[r2SCAN] TiNbC2 (I41/amd, tetragonal): ρ = 6.38 g cm⁻³, formation energy with respect to competing phases = -7 meV atom⁻¹, cohesive energy Ec = 7.42 eV per atom, D(EF) = 0.26 per eV per atom
[r2SCAN] CuGePSe (Pmm2, orthorhombic), ISPIN = 1: mean atomic volume = 20.4 Å³/atom